First-principles data

Q: What does DFT (r2SCAN) give for HfZrO₄ (HZO) (space group Cmmm) (at a pressure of 6 GPa)?
A: The frequency of the lowest Γ-point optical mode (negative values denote imaginary frequencies) is 92.36 1/cm, the orientation-averaged phonon thermal conductivity at 300 K is 22.64 W/(m K) and the directionally averaged lattice thermal conductivity at 300 K without isotope scattering is 22.88 W/(m K).